Simulation summary

We ran HSEsol on the (11-20) intermetallic Mg4Ag3Sn surface (R-3m, No. 166) (9.5 Å film) (remark: doubtful: it includes the strain energy of another functional's geometry) and found that its surface energy σ is 0.8 J/m².
We ran r2SCAN+rVV10 on the (01-12) surface of LiPbCl3 (R3c) and found that its surface energy σ is 0.3 J/m².
We ran DFT (r2SCAN) on a (013)-oriented surface of yttrium telluride (Y3Te2) (Pnma, No. 62) and found that its surface energy σ is 0.8 J/m².
When the (013) surface of Ba2CaF6 (Immm) (ending in F over 2 F) is calculated with DFT (r2SCAN), the surface energy σ is 0.4 J/m².